Computed values

Hf4RhZn (space group P4/mmm) by SG4 → average DOS within approximately ±0.2 eV of the Fermi level 0.631 states/eV per atom